Mg3Au4Zn2 in C2/m, #12 by DFT-r2SCAN → unit cell volume 303.3 Å³, number of atoms in the cell 18
AgBiO3 in R-3, #148 by optB88-vdW → unit cell volume (hexagonal axes, Z = 6) 456.3 Å³, volume per atom 15.21 Å³
Sr2N in R-3m, #166 by optB86b-vdW → unit-cell volume (hexagonal axes, Z = 3) 258.8 Å³
MgSc2Sn2 in P4/mbm, #127 by SevenNet-l3i5 (machine-learned potential) → unit-cell volume 235.7 Å³, number of atoms in the cell 10
CuMgGa4S8 in P1, #1 by DFT-PBEsol → unit cell volume (Z = 1) 290.8 Å³
MoReS4 in Pmmn, #59 by r²SCAN+D3(BJ) → unit cell volume 212.5 Å³, number of formula units Z 2, volume per atom 17.71 Å³
BaIrBi in P213 by DFT-r2SCAN → cell volume V (12 atoms) 376.3 Å³
BaZn3ScGaO7 in P63mc by DFT-r2SCAN → volume of the conventional unit cell (Z = 2) 335.4 Å³
CaSn3O4 in Cm, #8 by rev-vdW-DF2 → unit cell volume 274.4 Å³, number of atoms in the cell 16, volume per atom 17.15 Å³
Ti3Pd5 in P4/mmm, #123 by DFT-PBEsol → unit cell volume (Z = 1) 120.3 Å³, volume per atom 15.04 Å³
Na2PdH4 in I4/mmm, #139 by DFT-r2SCAN → unit-cell volume (14 atoms) 181.2 Å³
orthorhombic Sr2Ge by DFT-r2SCAN → cell volume V 404.3 Å³, number of atoms in the cell 12
TlNaF2 in R-3m, #166 by SevenNet-0+D3(BJ) (machine-learned potential) → cell volume V (hexagonal axes) 197.1 Å³, number of atoms in the cell 12
Be11CP6 in R3, #146 by r²SCAN+rVV10 → unit cell volume (hexagonal axes) 651.2 Å³, number of formula units Z 3
Cr4Co2IrPt in Pmmn by DFT (LDA) → unit cell volume 365.8 Å³, number of atoms in the cell 32
Cu4MoO5 in C2/m by DFT-r2SCAN → volume of the conventional unit cell 523.6 Å³, number of atoms in the cell 40